BaSnS2 (P21/c, no. 14) by r2SCAN+rVV10 → centroid of the occupied S 3p PDOS (E_VBM = 0) -2.17 eV
CaYGaGe (Amm2, no. 38) by r2SCAN meta-GGA (remark: metallic, and in good metals electrons carry most of the heat) → B/G 1.38, longitudinal elastic wave velocity (v_l) 5.13 km/s, transverse acoustic velocity 3.11 km/s, average acoustic velocity 3.44 km/s, Debye characteristic temperature 355 K, glass limit of κ_lat 0.76 W/m-K
PaOI (R-3m, no. 166) by r2SCAN+rVV10 → ΔE_hull 16 meV per atom, cohesive energy 6.16 eV per atom, theoretical density 8.41 g cm⁻³, energy of formation including the spin-orbit interaction -2.426 eV per atom
KLiZnS2 (I-4m2) by r2SCAN meta-GGA → calculated energy gap 3.11 eV
amorphous Al32B31Si25Zr12 oxide by r2SCAN meta-GGA (remark: a learned potential made the glass) → zero-frequency dielectric constant 5.63
PbVOBr4 (C2, no. 5) by r2SCAN+U+rVV10 shifted to the HSE06 gap → calculated absorption onset relative to the band gap 0.26 eV, direct optical absorption onset E_onset at 10 μm⁻¹ 3.58 eV, α at 589 nm (direct transitions only) 0.00 per μm, ideal solar conversion efficiency of a 0.5 micron thick PV cell without phonon-assisted absorption 5.4 %
La3Rh4Ga2 (C2/m, no. 12) by r2SCAN meta-GGA → Fermi-level DOS projected onto La 5d orbitals (per eV per La atom) 0.60, Fermi-level DOS projected onto La 4f orbitals (per eV per La atom) 0.064, Fermi-level DOS projected onto Rh 4d orbitals (per eV per Rh atom) 0.33, Fermi-level DOS projected onto Ga 4s orbitals (per eV per Ga atom) 0.045, Fermi-level DOS projected onto Ga 4p orbitals (per eV per Ga atom) 0.49
HfZr2Ni4Bi2Sb2 (I-42m, no. 121) by r2SCAN meta-GGA → calculated minimum vertical gap between the valence and conduction bands 1.01 eV, calculated band gap in the presence of spin-orbit coupling 0.64 eV